DFT results

crystal	system	functional	remark	lowest stable charge state [e]
C-type Sc2O3	complex of Sc-site Al and a Sc vacancy	DFT-HSE06	shallow levels aren't counted	-3